Simulation summary

At the r2SCAN level, Ni14SnSb in P4/mmm, No. 123 shows an average QTAIM atomic volume of Ni of 11.1 Å^3, an average QTAIM atomic volume of Sn of 14.7 Å^3 and an average QTAIM atomic volume of Sb of 16.0 Å^3. At the r²SCAN+U level, VSiO3 in R-3 shows an E_f of -2.65 eV per atom. At the r2SCAN level, In2AlSb3 in P3m1 shows a ρ_calc of 5.179 g/cc, an average nearest-neighbor distance ⟨d_NN⟩ of 2.752 Å, an a-axis lattice constant of 4.547 Å, a lattice parameter c of 11.14 Å and an average Sb-site bond length (4 nearest neighbors) of 2.785 Å. According to HSE06, V_O in K5AgO2S in P4/mmm, No. 123 (remark: further charges may be stable) has a trap level E_t − E_v (+/0) of 1.34 eV and a trap depth E_c − E_t (+/0) of 1.59 eV. At the r2SCAN level, CaBe2(PO4)2 in P21/c, No. 14 shows an elastic stiffness constant C11 of 179 GPa, an elastic stiffness constant C12 of 57.1 GPa, an elastic stiffness constant C13 of 63.5 GPa, an elastic stiffness constant C22 of 194 GPa, an elastic stiffness constant C23 of 62.6 GPa and an elastic stiffness constant C33 of 118 GPa. At the r2SCAN level, CoAl2Cr3S8 in R3m shows a √⟨u_c²⟩ of Co at 298 K of 0.079 Å, a u_rms,⊥c(Co, 298 K) of 0.090 Å, a √⟨u_c²⟩ of Al at 298 K of 0.079 Å, a u_rms,⊥c(Al, 298 K) of 0.082 Å, a √⟨u_c²⟩ of Cr at 298 K of 0.075 Å and a u_rms,⊥c(Cr, 298 K) of 0.073 Å. According to r2SCAN, CsAsO3 in P21/c has an electron DOS effective mass of 0.58 m0, an effective DOS N_c (T = 300 K) of 1.1e+19 cm^-3, an E_CB2 − E_CB1 of 0.48 eV, an effective hole mass of 25 m0, a hole density-of-states effective mass of 17 m0 and a valence band effective density of states N_v at 300 K of 1.8e+21 cm^-3. According to r²SCAN+U, SrCaMnTiO6 in Pma2, No. 28 has a rate of change of the band gap with pressure of 24.2 meV/GPa, a computed dE_g/d ln V of -4.52 eV, a computed derivative of the smallest direct gap with respect to ln V of -4.52 eV, a relative change in magnetic moment per unit volumetric strain, (dM/M)/(dV/V) of 0.49 and a B of 187 GPa. At the r2SCAN level, Hf3PdPt2ZnIn2 in Amm2 shows a ħω_p (intraband, unscreened) of 3.20 eV, a minimum Drude plasma frequency over polarization directions of 0.85 eV, a lowest volume plasmon energy E_p of 13.33 eV, a solar energy absorption of an opaque layer of 46 %, a luminous transmittance of a 10 nm thick film of 18 % and a hyperbolic spectral bandwidth Δ(ħω) of 0.55 eV. According to r2SCAN, CaMnB4 in Pbam, No. 55 has an unscreened plasma frequency of 1.53 eV, an RMS Fermi velocity of 2.51 ×10⁵ m/s, a product of electrical resistivity ρ and carrier mean free path λ of 55.1 ×10⁻¹⁶ Ω m², a minimum unscreened plasma frequency of 1.43 eV, a Drude plasma energy (maximum over directions) of 1.60 eV and a resistivity scaling figure of merit ρλ for the best axis of 49.3 ×10⁻¹⁶ Ω m². According to r2SCAN, BaSnGeSbAs in Pmm2 (remark: without scattering by electrons) has an a-axis lattice thermal conductivity at 300 K (r2SCAN, phonon BTE) of 0.67 W/m-K, a κ_lat,b (300 K, BTE, r2SCAN) of 0.75 W/m-K, a lattice thermal conductivity κ_L in the c direction at 300 K from the phonon BTE with the r2SCAN functional of 0.54 W/m-K, an isotropic average of the lattice thermal conductivity tensor at 300 K without isotopic disorder (phonon Boltzmann equation, r2SCAN meta-GGA) of 0.66 W/m-K and a r2SCAN Boltzmann-transport lattice thermal conductivity κ_l along the best-conducting direction at 300 K of 0.75 W/m-K. At the HSE06 level, Sr3Si4 in P42/mnm, No. 136 shows a computed min. direct gap of 0.46 eV, a computed electronic band gap E_g with SOC included of 0.37 eV and a computed direct band gap with SOC of 0.45 eV. At the r²SCAN+SOC level, n-type carriers in MgSiAsP in Cc, No. 9 shows a 300 K Seebeck coefficient when doped to 1e+18 carriers per cubic centimeter of -360 μV/K, a 300 K Seebeck coefficient when doped to 1e+19 carriers per cubic centimeter of -174 μV/K and a 300 K Seebeck coefficient when doped to 1e+20 carriers per cubic centimeter of -52 μV/K. At the r2SCAN level, Ce2Ni2In in P4/mbm shows a D(E_F) of 1.32 per eV per atom. According to r²SCAN with HSE06 band edges, S vacancy in Sr2ZnTiS5 in Cmc21 (site 4a at 0 0.28 0.04) (remark: further charges may be stable; By its imaginary polar vibration the perfect crystal would distort at 0 K, and these numbers are for the undistorted form) has a no. of unpaired e⁻ (charge +2) of 0.00 and a no. of unpaired e⁻ (charge +1) of 1. At the r²SCAN+U level, KCoFe(PO4)2 in P21/c shows a m_h* along a of 7.0 m0.